DFT results

At the HSE06@PBE level, ZrSi5N8 (space group R-3m) shows a calculated minimum direct band gap of 3.056 eV.
At the rev-vdW-DF2 level, a sheet of rhombohedral graphite (C) (space group R-3m) (3 layers) shows an energy of cleavage of 0.4 J m⁻².
According to PET-MAD-S 1.6+D3(BJ) (machine-learned potential), Cs3Bi (space group Fm-3m) has an average volume per atom of 49 Å^3/atom.
According to r²SCAN+rVV10, the cesium iodide Cs₂I₃ (space group No. 164) has an E_f of -1.4 eV atom⁻¹.